## orthorhombic Ti3VSi4 (Pmmm, orthorhombic)
TPSS results
volume of the unit cell (Z = 1): 110.7 Å³
volume per atom: 13.84 Å³

## manganese aluminum boride MAB phase
MACE-MPA-0 (machine-learned potential) results
volume of the unit cell: 90.41 Å³
number of formula units Z: 2

## tetragonal Ba2LuCu3O6 (P4/mmm, tetragonal)
r²SCAN results
volume of the unit cell (Z = 1): 174.1 Å³

## orthorhombic ZrNi2Zn3 (Imm2, orthorhombic)
r²SCAN results
volume of the unit cell: 165.0 Å³
number of atoms in the cell: 12

## Ta2MoO8 (Cmcm)
r²SCAN+rVV10 results
volume of the unit cell (Z = 4): 607.6 Å³
volume per atom: 13.81 Å³

## monoclinic Rb2NbO3 (C2/m, monoclinic)
r²SCAN results
volume of the unit cell: 442.1 Å³
number of formula units Z: 4

## tetragonal Hf3ScBi2 (P-4m2, tetragonal)
r²SCAN results
volume of the unit cell (Z = 1): 142.6 Å³

## CsBiNb2O7 (P4/mmm)
MACE-MPA-0 (machine-learned potential) results
volume of the unit cell (11 atoms): 179.5 Å³

## trigonal Mg2SnPBr3 (P-3m1, trigonal)
r²SCAN+rVV10 results
volume of the unit cell (Z = 2): 348.5 Å³
volume per atom: 24.89 Å³

## Cs2SnSe3 (C2/m)
r²SCAN results
volume of the unit cell: 988.8 Å³
number of formula units Z: 4

## monoclinic La4PdPtSi6 (C2, monoclinic)
MACE-MPA-0 (machine-learned potential) results
volume of the unit cell (Z = 2): 524.4 Å³

## rhombohedral In5Sb4Bi (R3m, rhombohedral)
SevenNet-l3i5 (machine-learned potential) results
volume of the unit cell (hexagonal axes, 30 atoms): 1122 Å³

## rhombohedral magnesium silicon nitride (R3m, rhombohedral)
PET-OMat-S (machine-learned potential) results
volume of the unit cell (hexagonal axes): 133.0 Å³
number of formula units Z: 3
volume per atom: 11.08 Å³

## orthorhombic ZrRu2In (Cmmm, orthorhombic)
r²SCAN+SOC results
volume of the unit cell (8 atoms): 134.9 Å³

## hexagonal AgRu2 (P6_3/mmc, hexagonal)
optB88-vdW results
volume of the unit cell (6 atoms): 91.90 Å³
volume per atom: 15.32 Å³

## rhombohedral C6H18B3Cl6N3Si3 (R3c, rhombohedral)
r²SCAN+D3(BJ) results
volume of the unit cell (hexagonal axes, Z = 6): 2977 Å³

## trigonal TiAsCl (P3m1, trigonal)
optB88-vdW results
volume of the unit cell (Z = 1): 65.76 Å³

## AlInSiGeO7 (P1)
r²SCAN results
volume of the unit cell: 122.1 Å³
number of atoms in the cell: 11

## ErNbO4 (I41/a)
r²SCAN results
volume of the unit cell: 289.0 Å³
number of formula units Z: 4
volume per atom: 12.04 Å³

## monoclinic NaCa3ScS5 (Cm, monoclinic)
r²SCAN+rVV10 results
volume of the unit cell: 430.4 Å³
number of atoms in the cell: 20
volume per atom: 21.52 Å³

## hexagonal Nb2SiAs (P6_3/mmc, hexagonal)
PBE results
volume of the unit cell (8 atoms): 141.3 Å³
volume per atom: 17.66 Å³

## gallium phosphide
PET-OMAD-S (machine-learned potential) results
volume of the unit cell (8 atoms): 160.8 Å³

## monoclinic Ti2Rh2Zn3 (C2/m, monoclinic)
r²SCAN results
volume of the unit cell (Z = 2): 206.4 Å³

## tetragonal TiGaPt10P2 (I4/mmm, tetragonal)
optPBE-vdW results
volume of the unit cell (Z = 2): 440.5 Å³

## NbTiCr2N2 (P4mm)
PBE results
volume of the unit cell: 65.01 Å³
number of formula units Z: 1

## VIr (I41/amd)
r²SCAN-L results
volume of the unit cell (8 atoms): 111.2 Å³
volume per atom: 13.90 Å³

## Rb2U3NpO12 (R-3m)
r²SCAN results
volume of the unit cell (hexagonal axes): 1034 Å³
number of atoms in the cell: 54

## tetragonal HfCo2Cu (P4/mmm, tetragonal)
rVV10 results
volume of the unit cell: 53.33 Å³
number of formula units Z: 1

## orthorhombic SrLaSi2 (Pmc2_1, orthorhombic)
HSE06 results
volume of the unit cell: 210.7 Å³
number of atoms in the cell: 8

## TiNb2B6 (R-3m)
PBEsol results
volume of the unit cell (hexagonal axes): 239.4 Å³
number of formula units Z: 3

## TiV (Pm-3m)
MACE-MPA-0 (machine-learned potential) results
remark: not the ground state
volume of the unit cell (2 atoms): 29.16 Å³

## rhombohedral In4P3As (R-3m, rhombohedral)
r²SCAN results
volume of the unit cell (hexagonal axes, 24 atoms): 511.1 Å³